Calculated properties

At the r²SCAN level, Pd6YCa [P-6m2] shows an ε1 at 633 nm of 4.3 and an imaginary part of the dielectric constant at a wavelength of 633 nm of 13. At the r²SCAN+D3(BJ) level, HgLi2SiSSe3 [Cm] (remark: doubtful: it includes the strain energy of another functional's geometry) shows a heat of formation of -0.89 eV per atom. At the r²SCAN+rVV10 level, α-zinc chloride (evaluated at temperature T = 300 K) shows a cubic anharmonic force as a percentage of the harmonic force at classical thermal displacements of 24, a Γ_4ph as a percentage of Γ_total for heat-carrying phonons of 21 and a 100 × κC/(κP + κC) of 9. According to r²SCAN, Cu4Pd3Ti2 [C2/m] has a compression modulus of 173 GPa.